We ran r2SCAN+rVV10 on tetragonal Ag5 K1 Se1 [P4/nmm] and found that its cell volume (14 atoms) is 284.2 Å³ and its volume per atom is 20.30 Å³. When Fe20Pd3As6 [Fm-3m] is calculated with GGA-PBE, the unit cell volume (Z = 4) is 1549 Å³ and the volume per atom is 13.35 Å³.